Computed values

Al7Mn5Zr in Cm
functional: r²SCAN
resistivity–mean free path product along the worst axis: 43.9 ×10⁻¹⁶ Ω m²

AlCu4 in P213, T = 600 K
functional: r²SCAN
size of cubic forces relative to harmonic forces in per cent for classical thermal motion: 26
percent of heat-carrying phonon scattering due to four-phonon processes: 14
percentage contribution of tunneling to thermal conductivity: 31

C11H14N2O4 in P-1
functional: r2SCAN with spin–orbit coupling
valence-band spin splitting: 0.00 meV
coefficient α of the SOC-induced valence-band spin splitting: 0.00 eV Å
spin splitting of the conduction band: 0.00 meV
CB spin-splitting coefficient α: 0.00 eV Å

Pt3Mg2O8 in C2/m
functional: r²SCAN
static εr: 9.0

Pt17SiO36 in P-3m1
functional: optB86b-vdW
crystallographic density Dx: 10.32 g/cm³
energy above the convex hull of competing phases: 71 meV atom⁻¹

Ca2BiSb2 in Immm, -1.2% biaxial strain in the (100) plane
functional: HSE
minimum optical phonon frequency ω_min at the Γ point (imaginary modes negative): 52.04 cm-1

Cu2SeS in I-42d
functional: r²SCAN
occupation n_3d per Cu atom: 9.5
centre of gravity of the occupied Cu 3d states with respect to the Fermi energy: -2.70 eV
occupation n_4p per Se atom: 4.7
centre of gravity of the occupied Se 4p states with respect to the Fermi energy: -3.14 eV
occupation n_3p per S atom: 4.9
centre of gravity of the occupied S 3p states with respect to the Fermi energy: -3.65 eV

NbScNi2O6 in R3
functional: r2SCAN+U
crystallographic density Dx: 5.38 g/cm³
energy above the convex hull of competing phases: 42 meV atom⁻¹

Rh2NbYSb2 in Pmn21
functional: r²SCAN
average net Bader charge per Y atom: 1.67 e
average net Bader charge per Nb atom: 1.37 e
average net Bader charge per Rh atom: -1.17 e
average net Bader charge per Sb atom: -0.35 e

ThCuRbS3 in Cmcm, T = 300 K
functional: r2SCAN+rVV10
phonon thermal conductivity in the a direction inside one 100 nm grain: 2.1 W m⁻¹ K⁻¹
lattice contribution to the thermal conductivity along b within one grain of size 100 nm: 0.52 W m⁻¹ K⁻¹
κL along c in a single 100 nm grain: 1.7 W m⁻¹ K⁻¹

largely disordered Ti3Cd–a-ZrO2 interface, with 4.5 O/nm² at the interface
functional: r²SCAN
remark: a learned potential made the glass
separated-electrode WF: 3.701 eV

PuLi4O4 in C2/m
functional: r²SCAN
CBM effective mass: 11.00 mₑ

CdCuAgSiSe4 in I-4, H(i) center, growth conditions most conducive to defect formation
functional: r2SCAN with HSE06 band edges
ΔHf (EF = E_VBM + Eg/2): 1.57 eV

Au2BaP4 in Fddd, Sn(P) center, substitution level 1/16
functional: r²SCAN
substitution energy: 1.22 eV

anatase titania, N(O)-H(i)
functional: HSE
remark: the host may rearrange around N_O–H_i(+8); N_O–H_i(+8) may not be converged; shallow levels aren't counted
most positive stable net charge: 8 e

ZrAg2Cs2Te4 in C222, gap: HSE06, wavelength: 589, thickness: 500
functional: r²SCAN
calculated Kane energy EP of the lowest direct interband transition: 0.36 eV

Pt5FeMg2 in Pbam
functional: r²SCAN
modulus of elasticity in shear: 70.6 GPa
Young modulus: 188 GPa
transverse contraction ratio: 0.33
crystallographic density Dx: 15 g/cm³
K: 187 GPa
Ranganathan–Ostoja-Starzewski anisotropy index: 0.87

Al2Pt3PdLa2 in P3m1
functional: r²SCAN
atomic volume: 20.8 Å³/atom

GaIrTiMg in F-43m
functional: r²SCAN
energy above hull (E_hull): 18 meV atom⁻¹
cohesive energy per atom: 4.72 eV atom⁻¹
crystallographic density Dx: 9.30 g/cm³
formation energy with SOC: -0.630 eV atom⁻¹

tetragonal SrMoO4(101)/hexagonal BeO(10-10) heterointerface
functional: r2SCAN+rVV10 with HSE06 band edges
VBM of the film relative to the substrate: 0.35 eV
CBM of the film relative to the substrate: -4.06 eV

SrNiSnAs in Cmcm
functional: r²SCAN
occupation n_4s per As atom: 1.8
centre of gravity of the occupied As 4s states with respect to the Fermi energy: -11.14 eV
occupation n_4p per As atom: 4.0
centre of gravity of the occupied As 4p states with respect to the Fermi energy: -3.22 eV

PdLiKF6 in P312
functional: r²SCAN
m*_DOS (electrons): 23 mₑ
effective conduction band density of states (300 K): 2.7e+21 cm⁻³
CB1–CB2 separation: 0.01 eV
hole eff. mass: 20 mₑ
hole DOS effective mass: 24 mₑ
NV (300 K): 3e+21 cm⁻³

PuCsGeSe3 in P21/m
functional: r2SCAN+rVV10
energy above hull (E_hull): 48 meV atom⁻¹
cohesive energy per atom: 4.07 eV atom⁻¹
crystallographic density Dx: 5.67 g/cm³
formation energy with SOC: -1.275 eV atom⁻¹

CuCoZr in Cmcm
functional: r²SCAN
reflectance at 450 nm: 61 %
reflectance at 550 nm: 61 %
reflectance at 633 nm: 60 %
reflectance at 650 nm: 60 %